First-principles data

PET-OMat-S (machine-learned potential) predicts that hexagonal La2PdCuGe2 [P-6m2, no. 187] has a unit cell volume (Z = 1) of 136.5 Å³.
GGA-PBEsol gives orthorhombic Sn2F3I [Cmcm, no. 63] a unit cell volume of 521.7 Å³ and a number of atoms in the cell of 24.
r2SCAN meta-GGA predicts that tetragonal Mn2IrRh2PtAl2 [P-4m2, no. 115] has a unit cell volume of 110.7 Å³ and a number of atoms in the cell of 8.
GGA-PBEsol gives hexagonal CaCuP [P63/mmc, no. 194] a unit cell volume (6 atoms) of 107.0 Å³.